Computed values

| formula | functional | remark | result |
|---|---|---|---|
| amorphous Ta79La14Al7 oxide | r2SCAN+rVV10 | a learned potential made the glass; this method failed its lab check; its conductivities tend to be low | 100 K thermal conductivity by the Allen-Feldman (AF) method 0.338 W/mK; 150 K thermal conductivity by the Allen-Feldman (AF) method 0.447 W/mK; 200 K thermal conductivity by the Allen-Feldman (AF) method 0.526 W/mK; 250 K thermal conductivity by the Allen-Feldman (AF) method 0.585 W/mK; 400 K thermal conductivity by the Allen-Feldman (AF) method 0.686 W/mK; 500 K thermal conductivity by the Allen-Feldman (AF) method 0.720 W/mK |
| glassy In32.8O59.9Sn3.3Zn4 | r2SCAN+rVV10 | a learned potential made the glass; this method failed its lab check; its conductivities tend to be low | 600 K thermal conductivity by the Allen-Feldman (AF) method 0.903 W/mK |